Computed values

Task: estimate the rev-vdW-DF2 result for tetragonal ScSe3 in No. 130.
Answer: barrier to sliding 0.13 meV/Å² and barrier to sliding, at the harder gap if there are two 0.13 meV/Å²

Task: estimate the r²SCAN+rVV10 result for monoclinic Nb5V3S20 in No. 8.
Answer: barrier to sliding 3.86 meV/Å² and barrier to sliding, at the harder gap if there are two 3.86 meV/Å²

Task: estimate the r²SCAN+rVV10 result for monoclinic HfTaSe4 in No. 12.
Answer: barrier to sliding 2.63 meV/Å² and barrier to sliding, at the harder gap if there are two 2.63 meV/Å²

Q: What does r²SCAN+U+rVV10 give for monoclinic CrICl2 in No. 12?
A: The barrier to sliding is 2.32 meV/Å² and the barrier to sliding, at the harder gap if there are two is 2.32 meV/Å².

Task: estimate the r²SCAN+U+rVV10 result for monoclinic MgV2F12 in No. 4.
Answer: barrier to sliding 1.02 meV/Å²

Task: estimate the r²SCAN+D4 result for 2H-WSe2.
Answer: barrier to sliding 2.55 meV/Å² and barrier to sliding, at the harder gap if there are two 2.55 meV/Å²

Task: estimate the rev-vdW-DF2 result for rhombohedral Ba2YCu2Si2 in No. 166.
Answer: barrier to sliding 0.37 meV/Å² and barrier to sliding, at the harder gap if there are two 0.37 meV/Å²

Task: estimate the r²SCAN+rVV10 result for trigonal As2Te3 in No. 165.
Answer: barrier to sliding 2.15 meV/Å²